Simulation summary

Compound  Space group  Method  Largest altermagnetic splitting between spin-up and spin-down bands [eV]  avg. altermagnetic splitting ΔE_avg [eV]  Altermagnetic (AM) stabilisation energy ΔE = min(E_non-AM) − min(EAM) [meV per magnetic atom]
KMn2SbTe  I4mm  r2SCAN+rVV10  0.61  0.255  3.5
CoF3  No. 72  r2SCAN+U  0.30  0.062  59.0
rhombohedral BiFeO3  R3c  r2SCAN+U  0.30  0.052  58.6
MnFeF4  No. 109  r2SCAN+U  0.31  0.064  7.3
NiMn(SeO3)2  No. 14  r2SCAN+U  0.17  0.046  3.3
CoCrO(PO4)  No. 62  r2SCAN+U  0.15  0.016  0.7
Cu2Mn2GeTe4  No. 42  r2SCAN  0.18  0.039  2.4
LiCoMnF6  No. 102  r2SCAN+U  0.44  0.064  3.4
IrTcF8  No. 15  r2SCAN  0.12  0.027  2.5